Computed values

| Formula | Symmetry | Method | Result |
|---|---|---|---|
| ZrTi2C3 | P-3m1 | PBEsol | unit cell volume 65.09 Å³; number of formula units Z 1 |
| NbSe | P4/nmm | r2SCAN+rVV10 | unit cell volume (4 atoms) 76.64 Å³ |